[r²SCAN] tetragonal TiNbPt14 (space group P4/mmm, No. 123): volume of the conventional unit cell (Z = 1) = 245.3 Å³, volume per atom = 15.33 Å³
[PBE] cubic Ni2MnIn (space group Pm-3m, No. 221): volume of the conventional unit cell (16 atoms) = 223.4 Å³
[PBEsol] tetragonal ZrHfCN (space group P4/mmm, No. 123): unit cell volume (Z = 1) = 48.10 Å³
[PBEsol] zinc blende NbN: conventional cell volume (Z = 4) = 105.1 Å³